DFT results

r2SCAN+rVV10 gives Ba$_6$IrTe$_2$I$_3$ (C2/m, #12) a main component V$_{zz}$ of the EFG tensor at Te of 1.88 ×10²¹ V/m² and an asymmetry parameter of the electric field gradient at Te of 0.31.
DFT-r2SCAN gives BaMg2GeSi (I4mm) a main component V$_{zz}$ of the EFG tensor at Ba of 7.35 ×10²¹ V/m², an asymmetry parameter of the electric field gradient at Ba of 0.00, a Ba NQCC (absolute value) of 41.9 MHz, a highest Ba NQR frequency of 21.0 MHz, a main component V$_{zz}$ of the EFG tensor at Mg of 0.28 ×10²¹ V/m² and an asymmetry parameter of the electric field gradient at Mg of 0.69.
DFT-r2SCAN gives Y2CoCdC (P4/mmm) a main component V$_{zz}$ of the EFG tensor at Y of -12.8 ×10²¹ V/m², an asymmetry parameter of the electric field gradient at Y of 0.33, a main component V$_{zz}$ of the EFG tensor at Co of -8.78 ×10²¹ V/m², an asymmetry parameter of the electric field gradient at Co of 0.00, a Co NQCC (absolute value) of 89.2 MHz and a highest Co NQR frequency of 19.1 MHz.
r2SCAN+rVV10 gives Ca$_2$Co (C2/m, #12) a main component V$_{zz}$ of the EFG tensor at Co of -2.27 ×10²¹ V/m², an asymmetry parameter of the electric field gradient at Co of 0.31, a Co NQCC (absolute value) of 23.0 MHz and a highest Co NQR frequency of 4.88 MHz.
DFT-r2SCAN predicts that Co3Rh (P63/mmc) has a main component V$_{zz}$ of the EFG tensor at Co of -0.72 ×10²¹ V/m², an asymmetry parameter of the electric field gradient at Co of 0.68, a Co NQCC (absolute value) of 7.36 MHz and a highest Co NQR frequency of 1.50 MHz.
DFT-r2SCAN predicts that BiInO3 (C2/c) has a main component V$_{zz}$ of the EFG tensor at Bi of -52.4 ×10²¹ V/m², an asymmetry parameter of the electric field gradient at Bi of 0.39, a Bi NQCC (absolute value) of 534 MHz and a highest Bi NQR frequency of 87.9 MHz.
DFT-r2SCAN gives Y2ScAuO (P4/mmm) a main component V$_{zz}$ of the EFG tensor at O of -0.08 ×10²¹ V/m², an asymmetry parameter of the electric field gradient at O of 0.00, an O NQCC (absolute value) of 0.048 MHz and a highest O NQR frequency of 0.014 MHz.
DFT-r2SCAN gives PaRu$_2$Au (P4/mmm, #123) a main component V$_{zz}$ of the EFG tensor at Ru of -8.00 ×10²¹ V/m², an asymmetry parameter of the electric field gradient at Ru of 0.08, a Ru NQCC (absolute value) of 89.0 MHz and a highest Ru NQR frequency of 26.7 MHz.
r2SCAN+rVV10 gives Ca$_9$Bi$_3$N$_2$ (P$\bar{3}$m1, #164) a main component V$_{zz}$ of the EFG tensor at N of 0.04 ×10²¹ V/m², an asymmetry parameter of the electric field gradient at N of 0.00, a N NQCC (absolute value) of 0.021 MHz and a highest N NQR frequency of 0.016 MHz.
r2SCAN+U gives Sr$_3$Co$_2$TiO$_9$ (C2, #5) a main component V$_{zz}$ of the EFG tensor at Co of 11.1 ×10²¹ V/m², an asymmetry parameter of the electric field gradient at Co of 0.04, a Co NQCC (absolute value) of 113 MHz, a highest Co NQR frequency of 24.2 MHz, a main component V$_{zz}$ of the EFG tensor at Ti of -1.70 ×10²¹ V/m² and an asymmetry parameter of the electric field gradient at Ti of 0.84.
DFT-r2SCAN gives HgCd2O3 (Imm2) a main component V$_{zz}$ of the EFG tensor at Cd of 0.60 ×10²¹ V/m² and an asymmetry parameter of the electric field gradient at Cd of 0.56.
r2SCAN+rVV10 predicts that C$_3$H$_6$KO$_7$P (P2$_1$2$_1$2$_1$, #19) has a main component V$_{zz}$ of the EFG tensor at K of -2.09 ×10²¹ V/m², an asymmetry parameter of the electric field gradient at K of 0.52, a K NQCC (absolute value) of 3.05 MHz, a highest K NQR frequency of 1.59 MHz, a main component V$_{zz}$ of the EFG tensor at P of 4.79 ×10²¹ V/m² and an asymmetry parameter of the electric field gradient at P of 1.
DFT-r2SCAN predicts that SrMgAsH (P4/nmm, #129) has a main component V$_{zz}$ of the EFG tensor at H of -0.06 ×10²¹ V/m², an asymmetry parameter of the electric field gradient at H of 0.00, a H NQCC (absolute value) of 0.0041 MHz and a highest H NQR frequency of 0.0031 MHz.
r2SCAN+rVV10 predicts that TlCaAsI$_6$ (P312, #149) has a main component V$_{zz}$ of the EFG tensor at As of 0.169 ×10²¹ V/m², an asymmetry parameter of the electric field gradient at As of 0.00, an As NQCC (absolute value) of 1.27 MHz, a highest As NQR frequency of 0.636 MHz, a main component V$_{zz}$ of the EFG tensor at I of 46.2 ×10²¹ V/m² and an asymmetry parameter of the electric field gradient at I of 0.45.
DFT-r2SCAN gives La2YAl3 (Cmmm) a main component V$_{zz}$ of the EFG tensor at Y of 0.99 ×10²¹ V/m² and an asymmetry parameter of the electric field gradient at Y of 0.58.
DFT-r2SCAN gives YNiPd (Imma, #74) a main component V$_{zz}$ of the EFG tensor at Y of 0.57 ×10²¹ V/m², an asymmetry parameter of the electric field gradient at Y of 0.81, a main component V$_{zz}$ of the EFG tensor at Ni of -3.71 ×10²¹ V/m², an asymmetry parameter of the electric field gradient at Ni of 0.55, a Ni NQCC (absolute value) of 14.6 MHz and a highest Ni NQR frequency of 7.64 MHz.
DFT-r2SCAN predicts that Sc$_4$GeTe$_2$S (P2/m, #10) has a main component V$_{zz}$ of the EFG tensor at Ge of 0.73 ×10²¹ V/m², an asymmetry parameter of the electric field gradient at Ge of 0.09, a Ge NQCC (absolute value) of 3.45 MHz, a highest Ge NQR frequency of 0.575 MHz, a main component V$_{zz}$ of the EFG tensor at S of 0.81 ×10²¹ V/m² and an asymmetry parameter of the electric field gradient at S of 0.47.
DFT-r2SCAN gives MnPd$_5$Al$_2$ (I4/mmm, #139) a main component V$_{zz}$ of the EFG tensor at Mn of -0.03 ×10²¹ V/m², a main component V$_{zz}$ of the EFG tensor at Al of -0.64 ×10²¹ V/m², an asymmetry parameter of the electric field gradient at Al of 0.00, an Al NQCC (absolute value) of 2.27 MHz and a highest Al NQR frequency of 0.680 MHz.
DFT-r2SCAN predicts that La$_8$MgAl$_2$ (Immm, #71) has a main component V$_{zz}$ of the EFG tensor at Mg of 0.48 ×10²¹ V/m², an asymmetry parameter of the electric field gradient at Mg of 0.25, a Mg NQCC (absolute value) of 2.33 MHz, a highest Mg NQR frequency of 0.689 MHz, a main component V$_{zz}$ of the EFG tensor at Al of 1.09 ×10²¹ V/m² and an asymmetry parameter of the electric field gradient at Al of 0.50.
DFT-r2SCAN gives TiSnS$_2$ (P6$_3$/mmc, #194) a main component V$_{zz}$ of the EFG tensor at S of 2.66 ×10²¹ V/m², an asymmetry parameter of the electric field gradient at S of 0.00, a S NQCC (absolute value) of 4.46 MHz and a highest S NQR frequency of 2.23 MHz.
DFT-r2SCAN gives TaNb$_{12}$Ir$_3$ (Pmmm, #47) a main component V$_{zz}$ of the EFG tensor at Ta of 4.27 ×10²¹ V/m², an asymmetry parameter of the electric field gradient at Ta of 0.63, a Ta NQCC (absolute value) of 328 MHz and a highest Ta NQR frequency of 67.2 MHz.
DFT-r2SCAN gives Sc$_2$ZrGa (P4/mmm, #123) a main component V$_{zz}$ of the EFG tensor at Sc of 1.46 ×10²¹ V/m², an asymmetry parameter of the electric field gradient at Sc of 0.55, a Sc NQCC (absolute value) of 7.79 MHz, a highest Sc NQR frequency of 1.62 MHz, a main component V$_{zz}$ of the EFG tensor at Zr of -1.24 ×10²¹ V/m² and an asymmetry parameter of the electric field gradient at Zr of 0.00.
DFT-r2SCAN gives Nb$_3$CS$_3$ (P2$_1$/m, #11) a main component V$_{zz}$ of the EFG tensor at C of 0.41 ×10²¹ V/m² and an asymmetry parameter of the electric field gradient at C of 0.60.
DFT-r2SCAN predicts that NbMn$_4$Al (F$\bar{4}$3m, #216) has a main component V$_{zz}$ of the EFG tensor at Nb of -2.43 ×10²¹ V/m², an asymmetry parameter of the electric field gradient at Nb of 0.00, a Nb NQCC (absolute value) of 18.8 MHz, a highest Nb NQR frequency of 3.13 MHz, a main component V$_{zz}$ of the EFG tensor at Mn of -3.17 ×10²¹ V/m² and an asymmetry parameter of the electric field gradient at Mn of 0.84.
DFT-r2SCAN gives CaLaRhGa (Amm2, #38) a main component V$_{zz}$ of the EFG tensor at Ca of 1.39 ×10²¹ V/m², an asymmetry parameter of the electric field gradient at Ca of 0.05, a Ca NQCC (absolute value) of 1.37 MHz, a highest Ca NQR frequency of 0.293 MHz, a main component V$_{zz}$ of the EFG tensor at La of 7.91 ×10²¹ V/m² and an asymmetry parameter of the electric field gradient at La of 0.13.
DFT-r2SCAN predicts that ScTi$_2$InC (P4/mmm, #123) has a main component V$_{zz}$ of the EFG tensor at C of 0.65 ×10²¹ V/m² and an asymmetry parameter of the electric field gradient at C of 0.00.
DFT-r2SCAN gives Ni2RhPd (I4/mmm) a main component V$_{zz}$ of the EFG tensor at Ni of -1.84 ×10²¹ V/m², an asymmetry parameter of the electric field gradient at Ni of 0.00, a Ni NQCC (absolute value) of 7.19 MHz, a highest Ni NQR frequency of 3.59 MHz, a main component V$_{zz}$ of the EFG tensor at Rh of 0.52 ×10²¹ V/m² and an asymmetry parameter of the electric field gradient at Rh of 0.00.
DFT-r2SCAN predicts that V2WB6 (P6/mmm) has a main component V$_{zz}$ of the EFG tensor at B of 0.24 ×10²¹ V/m², an asymmetry parameter of the electric field gradient at B of 0.70, a B NQCC (absolute value) of 0.238 MHz and a highest B NQR frequency of 0.128 MHz.
r2SCAN+rVV10 gives Cs3Bi2Cl9 (P-3m1) a main component V$_{zz}$ of the EFG tensor at Bi of -4.12 ×10²¹ V/m², an asymmetry parameter of the electric field gradient at Bi of 0.00, a Bi NQCC (absolute value) of 42.1 MHz and a highest Bi NQR frequency of 7.01 MHz.
DFT-r2SCAN predicts that CoPd8Zn2 (C2/m) has a main component V$_{zz}$ of the EFG tensor at Co of 3.79 ×10²¹ V/m², an asymmetry parameter of the electric field gradient at Co of 0.05, a Co NQCC (absolute value) of 38.5 MHz, a highest Co NQR frequency of 8.24 MHz, a main component V$_{zz}$ of the EFG tensor at Zn of -1.72 ×10²¹ V/m² and an asymmetry parameter of the electric field gradient at Zn of 0.05.
DFT-r2SCAN gives ScRhPd$_2$ (P4/mmm, #123) a main component V$_{zz}$ of the EFG tensor at Sc of 0.42 ×10²¹ V/m², an asymmetry parameter of the electric field gradient at Sc of 0.00, a Sc NQCC (absolute value) of 2.24 MHz, a highest Sc NQR frequency of 0.480 MHz, a main component V$_{zz}$ of the EFG tensor at Rh of -4.01 ×10²¹ V/m² and an asymmetry parameter of the electric field gradient at Rh of 0.00.
DFT-r2SCAN predicts that Nb3AsSe3 (P63/m) has a main component V$_{zz}$ of the EFG tensor at Nb of -0.93 ×10²¹ V/m², an asymmetry parameter of the electric field gradient at Nb of 0.29, a Nb NQCC (absolute value) of 7.22 MHz, a highest Nb NQR frequency of 1.20 MHz, a main component V$_{zz}$ of the EFG tensor at As of 0.07 ×10²¹ V/m² and an asymmetry parameter of the electric field gradient at As of 0.00.